First-principles data

| compound | symmetry | theory | remark | result |
|---|---|---|---|---|
| CsAu₃S₂ | P3̄m1, #164 | SCAN | - | cell volume V (Z = 1) 176.0 Å³ |
| MoSSe | P6̄m2, #187 | GFN1-xTB (tight binding) | doubtful: it relaxed to a cell whose proportions differ from the given one's by over 8% | cell volume V (Z = 2) 113.9 Å³ |
| ordered Ta₀.₅Nb₀.₅RuCo | Imm2, #44 | PET-OMat-S (machine-learned potential) | - | cell volume V (12 atoms) 169.9 Å³; volume per atom 14.16 Å³ |
| Fe₃Co | Cmmm, #65 | DFT-PBEsol | - | cell volume V (Z = 2) 87.49 Å³; volume per atom 10.94 Å³ |
| Pt4Au2InGa | P4/mmm | DFT-r2SCAN | - | cell volume V 259.6 Å³; number of formula units Z 2; volume per atom 16.23 Å³ |
| PdP8 | C2/m | r2SCAN+rVV10 | - | cell volume V 345.1 Å³; number of atoms in the cell 18; volume per atom 19.17 Å³ |
| lithium hydroxide | R3m, #160 | r2SCAN+D4 | - | cell volume V (hexagonal axes, Z = 3) 67.68 Å³; volume per atom 7.520 Å³ |
| SrCd₂Ga₂ | I4/mmm, #139 | DFT-r2SCAN | - | cell volume V (Z = 2) 234.0 Å³ |
| NaICl2 | C2/c | DFT-PBEsol | - | cell volume V 479.7 Å³; number of formula units Z 4 |
| manganese chromate | Cmmm, #65 | r2SCAN+U | - | cell volume V (12 atoms) 112.9 Å³ |
| W₂MnCoB₂ | Pmc2₁, #26 | DFT-r2SCAN | - | cell volume V (Z = 2) 125.3 Å³ |
| AgSbPoI₂ | R3m, #160 | HSE06+D3 | - | cell volume V (hexagonal axes) 487.5 Å³; number of formula units Z 3 |
| Nb₂CSi | Pmmn, #59 | MACE-MPA-0 (machine-learned potential) | - | cell volume V 112.2 Å³; number of atoms in the cell 8 |
| silver indium telluride | P4/mmm, #123 | r2SCAN+D4 | - | cell volume V 107.4 Å³; number of atoms in the cell 4 |
| rock-salt ZrN | Fm-3m | DFT (LDA) | - | cell volume V (8 atoms) 92.67 Å³; volume per atom 11.58 Å³ |
| α-Sn | Fd-3m | LAK | - | cell volume V (8 atoms) 304.5 Å³ |
| NiCu3In2 | P-3m1 | SCAN+rVV10 | - | cell volume V (6 atoms) 84.34 Å³; volume per atom 14.06 Å³ |
| WHfS₃Se | P3m1, #156 | PBE+D3(BJ) | - | cell volume V 119.3 Å³; number of atoms in the cell 6 |
| NbPd₃Te₃ | Pmma, #51 | r2SCAN+rVV10 | - | cell volume V 1244 Å³; number of atoms in the cell 56 |
| ordered W₀.₅Mo₀.₅O₃ | P4cc, #103 | DFT-PBEsol | - | cell volume V 215.5 Å³; number of atoms in the cell 16 |
| Mg₂RuH₆ | R3̄, #148 | DFT-r2SCAN | - | cell volume V (hexagonal axes) 217.9 Å³; number of atoms in the cell 27 |
| Ca₈Y₇Bi₈AlSe₃₂ | Cm, #8 | HSEsol | - | cell volume V 3108 Å³; number of formula units Z 2 |
| YWB₄ | Pbam, #55 | DFT-r2SCAN | - | cell volume V 254.4 Å³; number of formula units Z 4 |
| Zn₃WS₆ | Fm3̄m, #225 | DFT-PBE | - | cell volume V 856.3 Å³; number of formula units Z 4; volume per atom 21.41 Å³ |